When monoclinic Ag₅Cu₂F₁₂ (silver copper fluoride) in C2/m is calculated with DFT-r2SCAN, the convex hull distance ΔE_hull is 29 meV atom⁻¹, the cohesive energy is 3.17 eV atom⁻¹, the density of states at the Fermi energy is 0.35 per eV per atom, the band value of the electronic specific heat coefficient is 15.8 mJ/(mol K²) and the density ρ is 5.74 g/cm^3.

We ran r2SCAN+rVV10 on rhombohedral Cu₂OsBr₆ (copper osmium bromide) in R3̄ and found that its convex hull distance ΔE_hull is 68 meV atom⁻¹, its cohesive energy is 3.13 eV atom⁻¹, its density of states at the Fermi energy is 0.17 per eV per atom, its band value of the electronic specific heat coefficient is 3.69 mJ/(mol K²), its density ρ is 6.00 g/cm^3 and its formation energy E_f calculated with spin–orbit coupling (SOC) is -0.280 eV atom⁻¹.

When platinum (Pt) is calculated with DFT-r2SCAN, the convex hull distance ΔE_hull is 0.0 meV atom⁻¹, the cohesive energy is 5.68 eV atom⁻¹, the band value of the electronic specific heat coefficient is 4.52 mJ/(mol K²), the density ρ is 21.19 g/cm^3 and the N(EF) with SOC is 1.70 per eV per atom. Experimentally, it has a cohesive energy of 564 kJ/mol, or 5.85 eV per atom (fcc, 0 K), a Sommerfeld coefficient of 6.8 mJ/(mol K²) (low-temperature calorimetry) and a density of 21.37 g/cm³ (298 K).

When orthorhombic Ni-Pd-Cu compound NiPd₆Cu₂ in Fmmm is calculated with DFT-r2SCAN, the convex hull distance ΔE_hull is 2 meV atom⁻¹, the cohesive energy is 4.18 eV atom⁻¹, the density of states at the Fermi energy is 0.62 per eV per atom, the band value of the electronic specific heat coefficient is 13.05 mJ/(mol K²) and the density ρ is 11.02 g/cm^3.

We ran DFT-r2SCAN on rhombohedral Ba-Ni-Rh-Ga compound Ba₂NiRhGa₆ in R3̄m and found that its convex hull distance ΔE_hull is 50 meV atom⁻¹, its cohesive energy is 3.65 eV atom⁻¹, its density of states at the Fermi energy is 0.37 per eV per atom, its band value of the electronic specific heat coefficient is 8.7 mJ/(mol K²) and its density ρ is 6.62 g/cm^3.

We ran DFT-r2SCAN on tetragonal Y-Sc-Mg-Ag compound YScMgAg in P4mm and found that its convex hull distance ΔE_hull is 45 meV atom⁻¹, its cohesive energy is 3.35 eV atom⁻¹, its density of states at the Fermi energy is 0.90 per eV per atom, its band value of the electronic specific heat coefficient is 8.44 mJ/(mol K²) and its density ρ is 4.69 g/cm^3.

We ran DFT-r2SCAN on monoclinic Ba-Cu-Zn compound BaCu₃Zn in P2₁/m and found that its convex hull distance ΔE_hull is 45 meV atom⁻¹, its cohesive energy is 3.10 eV atom⁻¹, its density of states at the Fermi energy is 0.49 per eV per atom, its band value of the electronic specific heat coefficient is 5.70 mJ/(mol K²) and its density ρ is 6.08 g/cm^3.

We ran DFT-r2SCAN on tetragonal Co-Fe-Ga compound Co₂FeGa in P4/mmm and found that its convex hull distance ΔE_hull is 43 meV atom⁻¹, its cohesive energy is 4.45 eV atom⁻¹, its density of states at the Fermi energy is 0.25 per eV per atom, its band value of the electronic specific heat coefficient is 2.40 mJ/(mol K²) and its density ρ is 8.68 g/cm^3.

We ran DFT-r2SCAN on Ca2Au15In2 in R-3m and found that its convex hull distance ΔE_hull is 44 meV atom⁻¹, its cohesive energy is 3.47 eV atom⁻¹, its density of states at the Fermi energy is 0.37 per eV per atom, its band value of the electronic specific heat coefficient is 16.3 mJ/(mol K²), its density ρ is 14.21 g/cm^3 and its formation energy E_f calculated with spin–orbit coupling (SOC) is -0.305 eV atom⁻¹.

We ran DFT-r2SCAN on cubic Nb-Co-Al compound Nb₆CoAl in Pm3̄ and found that its convex hull distance ΔE_hull is 58 meV atom⁻¹, its cohesive energy is 5.99 eV atom⁻¹, its density of states at the Fermi energy is 1.00 per eV per atom, its band value of the electronic specific heat coefficient is 18.80 mJ/(mol K²) and its density ρ is 7.94 g/cm^3.

When CaLa2Cu9 in R-3m is calculated with DFT-r2SCAN, the convex hull distance ΔE_hull is 53 meV atom⁻¹, the cohesive energy is 3.85 eV atom⁻¹, the density of states at the Fermi energy is 0.40 per eV per atom, the band value of the electronic specific heat coefficient is 11.4 mJ/(mol K²) and the density ρ is 7.49 g/cm^3.

We ran DFT-r2SCAN on K3HgNp2O9 in P-3m1 and found that its convex hull distance ΔE_hull is 78 meV atom⁻¹, its cohesive energy is 4.80 eV atom⁻¹, its density of states at the Fermi energy is 0.74 per eV per atom, its band value of the electronic specific heat coefficient is 26.4 mJ/(mol K²), its density ρ is 6.64 g/cm^3 and its formation energy E_f calculated with spin–orbit coupling (SOC) is -2.350 eV atom⁻¹.